Computed values

We ran DFT-r2SCAN on alpha-PbO2-type TiO2 and found that its cell volume (Z = 4) is 123.2 Å³ and its volume per atom is 10.27 Å³.
We ran r2SCAN+rVV10 on YAgTa2Te6 [P2_1/m] and found that its cell volume is 542.4 Å³ and its number of formula units Z is 2.
When Ba3Sr2Ca [Pm] is calculated with DFT-HSE06, the cell volume is 360.4 Å³ and the number of formula units Z is 1.
When ordered PbZr0.5Ti0.5O3 [Amm2] is calculated with DFT-PBE, the cell volume is 289.7 Å³, the number of atoms in the cell is 20 and the volume per atom is 14.48 Å³.
We ran DFT-r2SCAN on Gd3Ni3Bi4 [I-43d] and found that its cell volume is 917.6 Å³ and its number of formula units Z is 4.
When CsAg2Cl3 [Immm] is calculated with DFT-HSE06, the cell volume (12 atoms) is 351.6 Å³.
When ordered AgAl0.5Ga0.5Se2 [I-42m] is calculated with DFT-PBE, the cell volume is 407.7 Å³ and the number of atoms in the cell is 16.
We ran DFT-r2SCAN on Ba3RuNb4O14F [P4bm] and found that its cell volume is 639.9 Å³, its number of atoms in the cell is 46 and its volume per atom is 13.91 Å³.
We ran PBE+U on Cs3RbCo2O5 [C2/c] and found that its cell volume (44 atoms) is 987.4 Å³ and its volume per atom is 22.44 Å³.
When Pt3Cd3Ge2 [Pmm2] is calculated with DFT-PBE, the cell volume (Z = 1) is 151.0 Å³.
When BeMn3Te4 [Cm] is calculated with SevenNet-0+D3(BJ) (machine-learned potential) (remark: doubtful), the cell volume (16 atoms) is 454.1 Å³.
We ran DFT-PBEsol on Co12HfTiSi8 [P-6m2] and found that its cell volume is 251.4 Å³ and its number of atoms in the cell is 22.
When KCaSbI6 [P312] is calculated with DFT-HSE06, the cell volume (Z = 1) is 424.3 Å³ and the volume per atom is 47.14 Å³.
When Hf3Co2Ag3 [P-62m] is calculated with MS-B86bl, the cell volume is 134.3 Å³ and the number of formula units Z is 1.
We ran r2SCAN+rVV10 on YMn2Si2 [Fmmm] and found that its cell volume is 313.7 Å³ and its number of atoms in the cell is 20.
When pyrochlore Bi2Ir2O7 is calculated with DFT-r2SCAN, the cell volume (88 atoms) is 1104 Å³.
We ran DFT-r2SCAN on LiNi2CuB2 [P6_2] and found that its cell volume is 175.1 Å³ and its number of atoms in the cell is 18.
When KYSiS4 [P2_1] is calculated with MACE-MPA-0 (machine-learned potential), the cell volume is 360.4 Å³ and the number of atoms in the cell is 14.
We ran rev-vdW-DF2 on GaB3N2As2 [Pmm2] and found that its cell volume is 111.7 Å³ and its number of atoms in the cell is 8.
We ran r2SCAN+U on Ni3MnO6 [R3] and found that its cell volume (hexagonal axes) is 278.4 Å³ and its number of formula units Z is 3.
When AsSCl [P3m1] is calculated with DFT (LDA), the cell volume is 63.33 Å³ and the number of atoms in the cell is 3.
We ran r2SCAN+D3(BJ) on CuTaO3 [C2/m] and found that its cell volume (40 atoms) is 534.5 Å³.
We ran DFT-PBEsol on PdAuSnSb [P3m1] and found that its cell volume (Z = 1) is 85.26 Å³.
We ran optB86b-vdW on Si2HBr [P3m1] and found that its cell volume is 87.12 Å³ and its number of formula units Z is 1.
When SnSi2Ge3 [I-4m2] is calculated with GFN1-xTB (tight binding), the cell volume is 294.4 Å³, the number of atoms in the cell is 12 and the volume per atom is 24.54 Å³.
We ran DFT-r2SCAN on K2CuCoO4 [I-4] and found that its cell volume is 232.0 Å³, its number of atoms in the cell is 16 and its volume per atom is 14.50 Å³.
When BiSb2Se2 [C2/m] is calculated with r2SCAN+D4, the cell volume (20 atoms) is 593.6 Å³.
When rocksaline MgWN2 is calculated with DFT-HSE06, the cell volume is 76.64 Å³ and the number of formula units Z is 2.
We ran SevenNet-l3i5 (machine-learned potential) on K4H2O2BrCl [Pm] and found that its cell volume (10 atoms) is 232.3 Å³.
We ran DFT-PBEsol on YSc2AlN4 [Pmm2] and found that its cell volume is 91.28 Å³ and its number of atoms in the cell is 8.
When SrLaZn10 [Pmmm] is calculated with DFT-r2SCAN, the cell volume (12 atoms) is 216.2 Å³.
We ran DFT-PBEsol on BaNbRhO6 [P312] and found that its cell volume is 136.0 Å³ and its number of atoms in the cell is 9.